First-principles data

Formula; Symmetry; Case; Theory; Result
PdCu2Te6; P-31m, #162; +1.5% (0001) biaxial strain; GGA-PBEsol; volume per atom 23.4 Å³/atom
film of orthorhombic perovskite BaTiO3(010) on ZnSiAs2(101), lattice match 2; -; -; r2SCAN+rVV10 with HSE06 band edges; "valence band discontinuity ΔE_v (positive if higher in BaTiO3) -2.82 eV; conduction band discontinuity ΔE_c (positive if higher in BaTiO3) -0.995 eV"